Calculated properties

non-crystalline Co–Ta–B (75 at.% Co, 20 at.% Ta and 5 at.% B)
functional: r²SCAN
remark: a learned potential made the glass
density (d): 11.212 g/cm³
average coordination number: 12.26
mean bond distance: 2.568 angstrom
energy of formation from the elements: 0.046 eV per atom

LaCoAs2 [P4/nmm], neutral La vacancy, 32-atom cell
functional: PBEsol
N(E) within ~0.4 eV of E_F: 0.697 states/eV per atom
spin polarisation of the electronic states near the Fermi level: 9.61 %
total magnetic moment per cell: 2.459 μB
maximum site-projected spin moment: 0.335 μB